P21/c La2Si2O7(011) on P-1 HfZrO4(001) [baddeleyite (001)] by r2SCAN+rVV10 => work of separation 1.20 J/m², shortest interatomic distance across the interface 2.19 Å, interface dipole potential step ΔV -2.43 eV
C18H13NO (C2/c) by HSE06 => theoretical energy band gap 3.3 eV
Mg3P2O8(011) [P21/c] on a HfO2(110) [Fm-3m] substrate by r2SCAN+rVV10 with HSE06 band edges => valence band offset (film relative to the substrate) -0.78 eV, conduction band offset (film relative to the substrate) 1.03 eV
Ge(110) [Fd-3m]/Li3Sb(110) [Fm-3m] interface by r2SCAN+rVV10 => work of separation 1.36 J/m², shortest interatomic distance across the interface 2.53 Å, interface dipole potential step ΔV 0.917 eV
CoNbO3 (R-3) by r2SCAN (remark: not the ground state; doubtful) => hole effective mass m_h* harmonically averaged over directions 2.874 m_0
NiO (R-3m) by r2SCAN => magnetization M 0.0 μB/atom
VNbS4 (Cmm2) by r2SCAN+rVV10 => largest sphere-integrated spin magnetisation 1.14 μ_B
Si1−xGex (x = 0.4375)/Si1−xSnx (x = 0.09375) grown on Si0.75Ge0.25(110) by HSE06 + SOC => theoretical E_g(first layer) 0.911 eV
NiWO(PO4)2 (Pnma) by r2SCAN+U => local magnetic moment on Ni 1.71 μ_B
AuAgCs2 (Amm2) by r2SCAN => 450 nm reflectance 33 %, 550 nm reflectance 32 %, 633 nm reflectance 31 %, 650 nm reflectance 30 %
LuLaS3 (Pnma) by PBEsol => ΔH_f -2.2 eV/atom
Sn4Pt3IrSc2 (P-4m2), Mössbauer signal from 193Ir nuclei by r2SCAN => δ(Ir) relative to metallic Ir -0.95 mm/s
Ti5CN4 (R-3m), V_C^0 defect, in the carbon-rich limit by r2SCAN => unrelaxed defect formation energy 1.83 eV, change in total magnetic moment 0.0 μ_B
face-centered cubic Rn, relaxed from fcc by HSE06+D3 => theoretical minimum vertical band gap 6.067 eV, Hill-averaged shear modulus G_H 0.94 GPa, Young's modulus (Voigt–Reuss–Hill average) 2.39 GPa, c11 2.42 GPa, c12 1.37 GPa, c44 1.40 GPa
MoxSi1−xS2 (x = 0.923) (R3m), randomly mixed alloy by r2SCAN+rVV10 => enthalpy of mixing 29.6 meV/atom, mixing enthalpy interaction parameter 1.251 eV per shared site, crystallographic density D_x 4.71 g/cc, excess volume relative to Vegard's law 0.9 %
NiRh2Sb (P4/mmm) by r2SCAN + SOC => nickel orbital moment m_orb for S ∥ c 0.029 μ_B